Calculated properties

Compound; Symmetry; System; Theory; Remark; Result
1T-titanium(IV) selenide; -; -; r2SCAN, Reuss's bound, as under hydrostatic pressure; -; K0 19 GPa
CuNiGe3O8; Cm; -2.25% biaxial strain in the (100) plane, other dimensions held; r2SCAN+rVV10; -; "highest spin magnetic moment among all atomic sites 1.664 μB; total energy per atom referenced to zero strain 17.16 meV atom⁻¹; mean in-plane stress (negative in compression) -12.64 GPa"
orthorhombic MnFe3PtNi; Pmm2; -; HSE; doubtful: it includes the strain energy of another functional's geometry; E_form 0.0 eV per atom
triclinic TlSn2VBr8; P-1; -; r2SCAN+U+rVV10; -; "shortest V–Br bond length 2.51 angstrom; shortest Sn–Br bond length 2.76 angstrom; shortest Tl–Br bond length 3.27 angstrom"
R-3m KLaO2(0001) on P42/mnm SnO2(100); -; -; r2SCAN+rVV10 with HSE06 band edges; -; "band offset VBM(film) − VBM(substrate) 2.85 eV; band offset CBM(film) − CBM(substrate) 5.12 eV"
tetragonal Ca2Rh3CuSb4; P-4m2; antimony-121 Mössbauer spectra; r²SCAN; -; site-averaged isomer shift δIS (rel. to InSb) 1.62 mm/s
tetragonal Sr2Cu4GeSi3; P-4m2; -; r²SCAN; metallic, and in good metals electrons carry most of the heat; "K/μ 1.77; longitudinal sound velocity 5.24 km/s; vt 2.97 km/s; average speed of sound 3.31 km/s; TD 379 K; κL,min 0.92 W/m·K"
hexagonal Sc6FeSb2; P-62m; -; r²SCAN; -; "Re εr at 633 nm wavelength 2.4; optical dielectric constant (imaginary part, 633 nm) 14"